First-principles data

compound  space group  method  cell volume V (hexagonal axes) [Å³]  number of atoms in the cell
CuCmO2  R-3m  r2SCAN meta-GGA  201.6  12